Sc₄Rh₃Pd [R3̄m]
functional: r²SCAN
absorption of a small sphere in water (400 to 700 nm): 23 μm²/μm³
absorption of a small sphere in water (700 to 1350 nm): 7.0 μm²/μm³

YMgPt₂Al₂ [P3̄m1]
functional: r²SCAN
absorption of a small sphere in water (400 to 700 nm): 25 μm²/μm³
absorption of a small sphere in water (700 to 1350 nm): 5.2 μm²/μm³